First-principles data

We ran DFT-LDA on tetragonal TiSiO₄ (I-4m2, no. 119) (on the lattice of TiGeO4) and found that its calculated E_gap is 2.15 eV. When hexagonal Laves phase Mn2Co3Ge (P63/mmc) (-1.5% biaxial strain in the (11-20) plane) is calculated with HSE06 hybrid DFT, the calculated E_gap is 0.00 eV. We ran r2SCAN+rVV10 on monoclinic PbHg₂I₆ (C2/m, no. 12) and found that its calculated E_gap is 1.69 eV. We ran evGW0@r2SCAN on C9H11NO3 (P1) and found that its calculated E_gap is 6.30 eV. We ran HSE06 hybrid DFT on YZr2Pt2AuSb4 (Cc) and found that its calculated E_gap is 0.86 eV. We ran DD-RSH-CAM with spin-orbit coupling on HgZn2SeS2 (Cmc21) and found that its calculated E_gap is 2.37 eV. We ran HSE06 hybrid DFT on monoclinic KYGeSe₃ (P2₁/m, no. 11) and found that its calculated E_gap is 1.50 eV. When LaZr9O20 (P1) is calculated with HSE06 hybrid DFT, the calculated E_gap is 2.28 eV. When orthorhombic AgNiF₃ (Pnma, no. 62) is calculated with HSE06 hybrid DFT, the calculated E_gap is 3.90 eV. We ran HSE06 hybrid DFT on tetragonal UOSe (P4/nmm, no. 129) and found that its calculated E_gap is 0.71 eV. When orthorhombic Cs₂NaGeAs₂ (Ibam, no. 72) is calculated with r2SCAN+rVV10, the calculated E_gap is 0.00 eV. In experiments on unstrained GaN (P63mc), the band gap is 3.4 eV (bulk). When GaN (+2.4% uniaxial strain along [1-100]) is calculated with HSE06 hybrid DFT, the calculated E_gap is 3.04 eV. When orthorhombic SrAg₂GaAl (Imm2, no. 44) is calculated with GGA-PBEsol, the calculated E_gap is 0.00 eV. We ran HSE06 hybrid DFT on triclinic Li₂CeSnCl₈ (P-1, no. 2) and found that its calculated E_gap is 1.31 eV. We ran DSH on monoclinic ZnN₆ (C2, no. 5) (-0.8% biaxial strain in the (001) plane) and found that its calculated E_gap is 6.81 eV. We ran LDA (VWN) on tetragonal ordered AuBr₀.₅I₀.₅ (P-42₁m, no. 113) (at 1 GPa) and found that its calculated E_gap is 1.30 eV. When monoclinic NiP₄O₁₁ (P2₁/c, no. 14) is calculated with HSE06 hybrid DFT, the calculated E_gap is 6.03 eV. When rhombohedral Cd₂Mn₅Te₇ (R3m, no. 160) is calculated with HSE06 hybrid DFT (remark: not the ground state), the calculated E_gap is 1.68 eV. When orthorhombic Ti₃Sn (Cmcm, no. 63) is calculated with HISS, the calculated E_gap is 0.00 eV. When orthorhombic BaCe₂O₄ (Pnma, no. 62) is calculated with r2SCAN+U, the calculated E_gap is 0.58 eV. When 1,4-dichlorobenzene (C₆H₄Cl₂) (P2₁/c, no. 14) is calculated with HSE06 hybrid DFT, the calculated E_gap is 4.90 eV. We ran HSE06 hybrid DFT on triclinic LiGeSeS (P1, no. 1) and found that its calculated E_gap is 2.36 eV. We ran HSE06 hybrid DFT on trigonal Ba₃MgRu₂O₉ (P-3m1, no. 164) and found that its calculated E_gap is 2.51 eV. When rhombohedral KN₃ (R-3m, no. 166) is calculated with evGW0@r2SCAN, the calculated E_gap is 7.42 eV.